Simulation summary

r²SCAN gives La3RhAg2In3 (P-62m) a reflectivity (450 nm) of 48 %, a reflectivity (550 nm) of 53 %, a reflectivity (633 nm) of 55 % and a reflectivity (650 nm) of 55 %.
r²SCAN predicts that VFeIrGa (F-43m) has a reflectivity (450 nm) of 55 %, a reflectivity (550 nm) of 51 %, a reflectivity (633 nm) of 57 % and a reflectivity (650 nm) of 57 %.
r²SCAN gives Au3ZnAl (Cmcm) a reflectivity (450 nm) of 69 %, a reflectivity (550 nm) of 74 %, a reflectivity (633 nm) of 78 % and a reflectivity (650 nm) of 79 %.
r²SCAN predicts that MoPdPt4 (C2/m) has a reflectivity (450 nm) of 70 %, a reflectivity (550 nm) of 72 %, a reflectivity (633 nm) of 68 % and a reflectivity (650 nm) of 68 %.
r²SCAN gives HfZr2Ni2Pd2P4 (Pm) a reflectivity (450 nm) of 46 %, a reflectivity (550 nm) of 48 %, a reflectivity (633 nm) of 51 % and a reflectivity (650 nm) of 52 %.
r²SCAN predicts that LaCuZn11 (C2/m) has a reflectivity (450 nm) of 71 %, a reflectivity (550 nm) of 71 %, a reflectivity (633 nm) of 68 % and a reflectivity (650 nm) of 68 %.
r²SCAN predicts that Fe2WSi (P4/mmm) has a reflectivity (450 nm) of 51 %, a reflectivity (550 nm) of 54 %, a reflectivity (633 nm) of 54 % and a reflectivity (650 nm) of 53 %.
r²SCAN predicts that Ba2Cu5Ga4 (Fmmm) has a reflectivity (450 nm) of 52 %, a reflectivity (550 nm) of 56 %, a reflectivity (633 nm) of 59 % and a reflectivity (650 nm) of 60 %.
r2SCAN+rVV10 predicts that Ba2PtAuN (P4/mmm) has a reflectivity (450 nm) of 29 %, a reflectivity (550 nm) of 35 %, a reflectivity (633 nm) of 42 % and a reflectivity (650 nm) of 43 %.
r²SCAN predicts that YTaFe4 (F-43m) has a reflectivity (450 nm) of 56 %, a reflectivity (550 nm) of 58 %, a reflectivity (633 nm) of 60 % and a reflectivity (650 nm) of 60 %.
r²SCAN predicts that VCoNi2 (P4/mmm) has a reflectivity (450 nm) of 69 %, a reflectivity (550 nm) of 67 %, a reflectivity (633 nm) of 68 % and a reflectivity (650 nm) of 68 %.
r²SCAN gives SrYAg2 (P4/mmm) a reflectivity (450 nm) of 40 %, a reflectivity (550 nm) of 36 %, a reflectivity (633 nm) of 40 % and a reflectivity (650 nm) of 45 %.